Simulation summary

LaLuO3 (No. 156) by DFT (r2SCAN) → crystal density 8.229 g/cm³, mean nearest-neighbour distance 2.289 Å, a 3.766 Å, c-axis lattice parameter 5.945 Å, average nearest-neighbor distance at the 4-coordinate Lu site 2.197 Å
NaY11C6 (No. 166) by DFT (r2SCAN) → crystal density 4.23 g/cm³, energy above the convex hull of competing phases 66 meV/atom, E_coh 5.45 eV atom⁻¹, DOS(E_F) 0.26 per eV per atom
CuMn3Br8 (No. 12) by r²SCAN+U+rVV10 → crystal density 4.59 g/cm³
LaYZn2As2O2 (No. 11), (2+2) SL by DFT (r2SCAN) → crystal density 6.172 g/cm³, mean nearest-neighbour distance 2.400 Å, a 8.032 Å, lattice parameter b 4.019 Å, c-axis lattice parameter 9.007 Å, β (conventional cell) 90.19 deg
Ba2MgSi2O7 (No. 113) by r²SCAN+rVV10 → crystal density 4.29 g/cm³, energy above the convex hull of competing phases -12 meV/atom, E_coh 6.23 eV atom⁻¹ [observed: Ba2MgSi2O7 (phase not stated): density 4.26 g/cm³ (Eu-doped)]
Ba2CaRuO6 (Fm-3m) by DFT (r2SCAN) → crystal density 5.85 g/cm³
Pd3Sc2S6 (No. 217) by r²SCAN+rVV10 → crystal density 3.92 g/cm³, energy above the convex hull of competing phases 84 meV/atom, E_coh 4.82 eV atom⁻¹
Ti3Cr3Ge2Si (No. 189) by DFT (r2SCAN) → crystal density 5.96 g/cm³, energy above the convex hull of competing phases -6 meV/atom, E_coh 4.61 eV atom⁻¹, DOS(E_F) 0.38 per eV per atom